First-principles data

r2SCAN+U predicts that Ca2Mn2Si4O11(OH)4·2H2O (C2) has an energy above hull (E_hull) of 15 meV/atom and a density ρ of 2.87 g/cm³. When Ca2Mn2Si4O11(OH)4(H2O)2 (ruizite) is measured, the density is 2.89 g/cm³ (calculated from X-ray cell). r2SCAN+rVV10 gives Tl2ScInBr6 (R-3) an energy above hull (E_hull) of 41 meV/atom, an E_coh per atom of 3.33 eV per atom, a density ρ of 5.17 g/cm³ and a formation energy per atom including spin-orbit coupling of -1.245 eV per atom.